DFT results

| Formula | Space group | Method | Result |
|---|---|---|---|
| InAl2 | C2/m | SevenNet-l3i5 (machine-learned potential) | lowest Γ-point phonon frequency excluding acoustic modes (imaginary reported as negative) 20.27 1/cm |
| RhSn2 | I4/mcm | optB88-vdW | lowest Γ-point phonon frequency excluding acoustic modes (imaginary reported as negative) 75.39 1/cm |
| YZn3N3 | P6_3/mmc | DFT-PBEsol | lowest Γ-point phonon frequency excluding acoustic modes (imaginary reported as negative) 54.65 1/cm; direction-averaged lattice contribution to the thermal conductivity at room temperature 6.681 W/(m·K); basal-plane (⊥ c) lattice thermal conductivity at room temperature 7.493 W/(m·K); lattice thermal conductivity κ_L along c at room temperature 5.057 W/(m·K); orientation-averaged phonon thermal conductivity at room temperature for isotopically pure material 6.954 W/(m·K) |
| Cd3NbAu4 | P4/mmm | HISS | lowest Γ-point phonon frequency excluding acoustic modes (imaginary reported as negative) 36.87 1/cm |